Simulation summary

Within r2SCAN, MnPt$_{2}$Cu$_{5}$ [Pbam] is found to have a formation energy of -0.25 eV per atom. Mo$_{3}$Fe$_{2}$GaN [Fd$\bar{3}$m] was studied in r2SCAN, where its formation energy equals -0.27 eV per atom. Y$_{6}$P$_{5}$Se [C2/m] was studied in r2SCAN, where its formation energy equals -1.96 eV per atom. LiTiVSe$_{4}$ [Cm] was studied in r2SCAN, where its formation energy equals -1.21 eV per atom. Within r2SCAN, Am$_{2}$ClF$_{6}$ [C2/m] is found to have a formation energy of -3.51 eV per atom. 21R-SiC was studied in PET-OMat-S (machine-learned potential), where its formation energy equals -0.26 eV per atom. In experiments on SiC (β, cubic, F-43m), the formation enthalpy is -65.3 kJ/mol, or -0.338 eV/atom (298 K). Within r²SCAN+U, a disordered solid solution of BaCr$_{0.75}$Co$_{0.25}$P$_{2}$O$_{7}$ [P$\bar{1}$] is found to have a formation energy of -2.72 eV per atom. KBeAlAsP [Imm2] was studied in r²SCAN+rVV10, where its formation energy equals -0.63 eV per atom. Ba$_{2}$Pb$_{2}$Cu$_{2}$TaO$_{8}$Cl [P4/mmm] was studied in r2SCAN, where its formation energy equals -2.12 eV per atom. Within PBEsol, In$_{4}$Sn$_{4}$BiSb$_{3}$ [P$\bar{4}$3m] is found to have a formation energy of 0.13 eV per atom. WNF [Cm] was studied in r2SCAN, where its formation energy equals -1.42 eV per atom. Within PET-MAD-S 1.6 (machine-learned potential), Cs$_{3}$K$_{3}$TeS$_{2}$Se$_{3}$ [R3] is found to have a formation energy of -1.12 eV per atom. Within rev-vdW-DF2, In$_{6}$S$_{7}$ [P2$_{1}$/m] is found to have a formation energy of -0.58 eV per atom. Cd$_{5}$ZnS$_{4}$Se$_{2}$ [Cm] was studied in r2SCAN, where its formation energy equals -0.81 eV per atom. Within HSE06, ordered In$_{4}$BiAs$_{0.5}$P$_{1.5}$ [Pm] is found to have a formation energy of -0.04 eV per atom. Within r2SCAN, AgBiO$_{2}$ [P2$_{1}$/m] is found to have a formation energy of -0.85 eV per atom.